Computed values

[PBEsol] tetragonal γ-lithium aluminum oxide: volume of the conventional unit cell (Z = 4) = 167.8 Å³